Al2GaPd5 (space group Pbam, no. 55) by r²SCAN => permittivity at 633 nm (ε1) -7.6, permittivity at 633 nm (ε2) 18
ZnLa4Te3 (space group Cmmm, no. 65) by r2SCAN+rVV10 => permittivity at 633 nm (ε1) -0.33, permittivity at 633 nm (ε2) 5.1
CuPt9Mg2 (space group P4/mmm, no. 123) by r²SCAN => permittivity at 633 nm (ε1) -16, permittivity at 633 nm (ε2) 21
Pt6VTa (space group P4/mmm, no. 123) by r²SCAN => permittivity at 633 nm (ε1) 17, permittivity at 633 nm (ε2) 34
Y2RhAl (space group P21/m) by r²SCAN => permittivity at 633 nm (ε1) -8.4, permittivity at 633 nm (ε2) 14
CoFeVGe (space group F-43m, no. 216) by r²SCAN => permittivity at 633 nm (ε1) 22, permittivity at 633 nm (ε2) 50
AlZnBaSi2 (space group I-4m2, no. 119) by r²SCAN => permittivity at 633 nm (ε1) 13, permittivity at 633 nm (ε2) 25
HfZr2N3 (space group P-3m1) by r²SCAN => permittivity at 633 nm (ε1) -15, permittivity at 633 nm (ε2) 1.8
Zn3Cu13 (space group P-6m2, no. 187) by r²SCAN => permittivity at 633 nm (ε1) -18, permittivity at 633 nm (ε2) 7.9
Cu2Ag2Au7 (space group Imm2) by r²SCAN => permittivity at 633 nm (ε1) -11, permittivity at 633 nm (ε2) 7.5
IrRhBa2 (space group R3m, no. 160) by r2SCAN+rVV10 => permittivity at 633 nm (ε1) 5.2, permittivity at 633 nm (ε2) 11
Au4Sc2YSi4 (space group Immm, no. 71) by r²SCAN => permittivity at 633 nm (ε1) 9.0, permittivity at 633 nm (ε2) 23
Pd2Mg3Sc (space group Fd-3m, no. 227) by r²SCAN => permittivity at 633 nm (ε1) -7.2, permittivity at 633 nm (ε2) 20
La3Pd7Ga4 (space group C2/m) by r²SCAN => permittivity at 633 nm (ε1) -0.87, permittivity at 633 nm (ε2) 16
Ba2InGa2 (space group C2/c) by r²SCAN => permittivity at 633 nm (ε1) -2.2, permittivity at 633 nm (ε2) 17
Zr6NiPb2 (space group P-62m) by r²SCAN => permittivity at 633 nm (ε1) 2.6, permittivity at 633 nm (ε2) 17